Simulation summary

## Ag2InAlSe4 (I-4, #82)
PET-OMAD-S+D3(BJ) (machine-learned potential) results
conventional cell volume: 396.8 Å³
number of formula units Z: 2
volume per atom: 24.80 Å³